DFT results

[r²SCAN+rVV10, harmonic] Hf3ZnO [Cmcm]: ratio of the lowest phonon gap's upper edge to its lower (1 if there is no gap) by r2SCAN = 1.06, zero-point energy by r2SCAN = 35.3 meV per atom, vibrational entropy at 298 K by r2SCAN = 162.5 J/(mol K)
[harmonic phonons (r²SCAN, with PBEsol's Born charges)] GdMgBO4 [Pnma]: ratio of the lowest phonon gap's upper edge to its lower (1 if there is no gap) by r2SCAN = 1.06, zero-point energy by r2SCAN = 85.2 meV per atom, vibrational entropy at 298 K by r2SCAN = 108.5 J/(mol K), harmonic heat capacity at 298 K by r2SCAN = 116.9 J/(mol K)
[r²SCAN, harmonic] U3Si [I4/mmm], element: U: ratio of the lowest phonon gap's upper edge to its lower (1 if there is no gap) by r2SCAN = 2.2, zero-point energy by r2SCAN = 26.1 meV per atom, vibrational entropy at 298 K by r2SCAN = 158.4 J/(mol K), mean frequency of U's vibrations by r2SCAN = 92 cm⁻¹, mean force constant of U by r2SCAN = 128 N/m, root-mean-square displacement of U along one axis at 0 K by r2SCAN = 0.0289 Å; vs lab value: U3Si (I4/mcm): standard entropy 167.4 J/(mol K) (298 K)
[r²SCAN, harmonic] Dy3NpO8 [I4/mmm]: ratio of the lowest phonon gap's upper edge to its lower (1 if there is no gap) by r2SCAN = 1, zero-point energy by r2SCAN = 60.6 meV per atom, vibrational entropy at 298 K by r2SCAN = 254 J/(mol K)
[r²SCAN, harmonic] ZrGa3 [Pm-3m]: ratio of the lowest phonon gap's upper edge to its lower (1 if there is no gap) by r2SCAN = 1, zero-point energy by r2SCAN = 26.2 meV per atom, vibrational entropy at 298 K by r2SCAN = 146.4 J/(mol K)
[r²SCAN, harmonic] Ti₃TaN₄ [Pm3̄m, no. 221]: ratio of the lowest phonon gap's upper edge to its lower (1 if there is no gap) by r2SCAN = 1.83, zero-point energy by r2SCAN = 67.4 meV per atom, vibrational entropy at 298 K by r2SCAN = 148.8 J/(mol K)
[harmonic phonons (r²SCAN, with PBEsol+U's Born charges)] Mg3Mn5O4(BO3)4 [P1], element: O: ratio of the lowest phonon gap's upper edge to its lower (1 if there is no gap) by r2SCAN = 1.09, zero-point energy by r2SCAN = 90.6 meV per atom, vibrational entropy at 298 K by r2SCAN = 412 J/(mol K), harmonic heat capacity at 298 K by r2SCAN = 465 J/(mol K), mean frequency of O's vibrations by r2SCAN = 489 cm⁻¹, mean force constant of O by r2SCAN = 299 N/m
[r²SCAN+rVV10, harmonic] CdSnS [P2₁/m, no. 11]: ratio of the lowest phonon gap's upper edge to its lower (1 if there is no gap) by r2SCAN = 1.1, zero-point energy by r2SCAN = 21.0 meV per atom, vibrational entropy at 298 K by r2SCAN = 138.6 J/(mol K)